DFT results

Ga4P4Se3S13 (space group No. 1)
functional: evGW0 from r2SCAN
minimum vertical QP gap in eigenvalue-only self-consistent GW with fixed W (evGW0): 3.93 eV